Q: What does DFT (r2SCAN) give for YZn4 (I4/mmm)?
A: The average QTAIM atomic volume of Y is 15.8 Å³ and the average QTAIM atomic volume of Zn is 17.5 Å³.

Task: estimate the r2SCAN+U result for Ag2Ni2AsO6 (C2/m).
Answer: average QTAIM atomic volume of Ag 19.7 Å³, average QTAIM atomic volume of Ni 8.5 Å³, average QTAIM atomic volume of As 5.9 Å³ and average QTAIM atomic volume of O 11.7 Å³

Task: estimate the r2SCAN+rVV10 result for SbI5F6 (P-1).
Answer: average QTAIM atomic volume of Sb 8.2 Å³, average QTAIM atomic volume of I 40.0 Å³ and average QTAIM atomic volume of F 16.7 Å³

Task: estimate the DFT (r2SCAN) result for ScPd6Zn (P4/mmm).
Answer: average QTAIM atomic volume of Sc 9.7 Å³, average QTAIM atomic volume of Pd 16.6 Å³ and average QTAIM atomic volume of Zn 11.5 Å³

Q: What does r2SCAN+rVV10 give for RbGdTe2 (R-3m)?
A: The average QTAIM atomic volume of Rb is 29.7 Å³, the average QTAIM atomic volume of Gd is 19.1 Å³ and the average QTAIM atomic volume of Te is 50.4 Å³.

Q: What does DFT (r2SCAN) give for Sc3Zn3C (Fd-3m)?
A: The average QTAIM atomic volume of Sc is 11.4 Å³, the average QTAIM atomic volume of Zn is 19.2 Å³ and the average QTAIM atomic volume of C is 19.6 Å³.

Q: What does r2SCAN+rVV10 give for C14H18Fe (P-1)?
A: The average QTAIM atomic volume of Fe is 10.5 Å³, the average QTAIM atomic volume of C is 9.3 Å³ and the average QTAIM atomic volume of H is 6.9 Å³.

Q: What does DFT (r2SCAN) give for Cu3Se2F2 (P21/c)?
A: The average QTAIM atomic volume of Cu is 13.0 Å³, the average QTAIM atomic volume of Se is 26.5 Å³ and the average QTAIM atomic volume of F is 13.6 Å³.

Task: estimate the DFT (r2SCAN) result for RbSi2O4(OH) (Pna21).
Answer: average QTAIM atomic volume of Rb 27.3 Å³, average QTAIM atomic volume of H 1.2 Å³, average QTAIM atomic volume of Si 2.8 Å³ and average QTAIM atomic volume of O 18.5 Å³

Task: estimate the DFT (r2SCAN) result for TaCr3Al2C2 (P3m1).
Answer: average QTAIM atomic volume of Ta 14.5 Å³, average QTAIM atomic volume of Cr 11.2 Å³, average QTAIM atomic volume of Al 14.6 Å³ and average QTAIM atomic volume of C 9.9 Å³

Task: estimate the r2SCAN+U result for Ba3Ta2MoO9 (P-3m1).
Answer: average QTAIM atomic volume of Ba 21.4 Å³, average QTAIM atomic volume of Ta 9.4 Å³, average QTAIM atomic volume of Mo 12.0 Å³ and average QTAIM atomic volume of O 12.6 Å³

Task: estimate the DFT (r2SCAN) result for YRuIrGe2 (I-4m2).
Answer: average QTAIM atomic volume of Y 15.3 Å³, average QTAIM atomic volume of Ru 18.6 Å³, average QTAIM atomic volume of Ir 21.6 Å³ and average QTAIM atomic volume of Ge 16.1 Å³